{"compound": "monoclinic La2IrAu", "space_group": "P2_1/m", "method": "r2SCAN meta-GGA", "median-to-maximum ratio of the plasma frequencies along the three principal axes": 0.95, "solar absorptance αs (flat surface) [%]": 47, "daylight transmittance at a film thickness of 10 nm [%]": 25, "−Re(ε)/Im(ε) at a wavelength of 350 nm": 0.232, "R at 350 nm [%]": 53, "350 nm reflectivity contrast between light polarizations [points]": 8}
{"compound": "monoclinic Ca3NiSn3", "space_group": "C2/m", "method": "r2SCAN+rVV10", "median-to-maximum ratio of the plasma frequencies along the three principal axes": 0.56, "solar absorptance αs (flat surface) [%]": 53, "daylight transmittance at a film thickness of 10 nm [%]": 30, "−Re(ε)/Im(ε) at a wavelength of 633 nm": 0.00, "R at 633 nm [%]": 46, "633 nm reflectivity contrast between light polarizations [points]": 11}
{"compound": "rhombohedral HgGe2Sb2", "space_group": "R-3m", "method": "r2SCAN+rVV10", "median-to-maximum ratio of the plasma frequencies along the three principal axes": 1, "solar absorptance αs (flat surface) [%]": 34, "daylight transmittance at a film thickness of 10 nm [%]": 6, "−Re(ε)/Im(ε) at a wavelength of 633 nm": 0.00, "R at 633 nm [%]": 62, "633 nm reflectivity contrast between light polarizations [points]": 2}
{"compound": "InZr3N2", "space_group": "P63/mmc", "method": "r2SCAN meta-GGA", "median-to-maximum ratio of the plasma frequencies along the three principal axes": 1, "solar absorptance αs (flat surface) [%]": 41, "daylight transmittance at a film thickness of 200 nm [%]": 0.00, "−Re(ε)/Im(ε) at a wavelength of 555 nm": 0.33, "R at 555 nm [%]": 59, "555 nm reflectivity contrast between light polarizations [points]": 4}
{"compound": "Heusler ScCu2Al", "method": "r2SCAN meta-GGA", "median-to-maximum ratio of the plasma frequencies along the three principal axes": 1, "solar absorptance αs (flat surface) [%]": 45, "daylight transmittance at a film thickness of 200 nm [%]": 0.00, "−Re(ε)/Im(ε) at a wavelength of 555 nm": 0.38, "R at 555 nm [%]": 51, "555 nm reflectivity contrast between light polarizations [points]": 0}
{"compound": "hexagonal LiCd2", "space_group": "P6_222", "method": "r2SCAN meta-GGA", "median-to-maximum ratio of the plasma frequencies along the three principal axes": 0.88, "solar absorptance αs (flat surface) [%]": 17, "daylight transmittance at a film thickness of 10 nm [%]": 22, "−Re(ε)/Im(ε) at a wavelength of 300 nm": 2.43, "R at 300 nm [%]": 77, "300 nm reflectivity contrast between light polarizations [points]": 6}
{"compound": "cubic DyRuGa3", "space_group": "Pm-3m", "method": "r2SCAN meta-GGA", "median-to-maximum ratio of the plasma frequencies along the three principal axes": 1, "solar absorptance αs (flat surface) [%]": 46, "daylight transmittance at a film thickness of 10 nm [%]": 20, "−Re(ε)/Im(ε) at a wavelength of 300 nm": 0.00, "R at 300 nm [%]": 47, "300 nm reflectivity contrast between light polarizations [points]": 0}
{"compound": "Sr2C3", "space_group": "I-43d", "method": "r2SCAN meta-GGA", "remark": "only rough, in a semimetal", "median-to-maximum ratio of the plasma frequencies along the three principal axes": 1}
{"compound": "Ca4TlPb3", "space_group": "R-3m", "method": "r2SCAN meta-GGA", "median-to-maximum ratio of the plasma frequencies along the three principal axes": 0.99, "solar absorptance αs (flat surface) [%]": 26, "daylight transmittance at a film thickness of 10 nm [%]": 55, "−Re(ε)/Im(ε) at a wavelength of 800 nm": 2.54, "R at 800 nm [%]": 86, "800 nm reflectivity contrast between light polarizations [points]": 2}